First-principles data

* PdIn (Pm-3m): r2SCAN meta-GGA isochoric heat capacity (50 K) 26.2 J/(mol K), isochoric heat capacity (100 K) 41.0 J/(mol K), isochoric heat capacity (200 K) 47.4 J/(mol K), isochoric heat capacity (298 K) 48.8 J/(mol K), isochoric heat capacity (600 K) 49.6 J/(mol K), isochoric heat capacity (1000 K) 49.8 J/(mol K)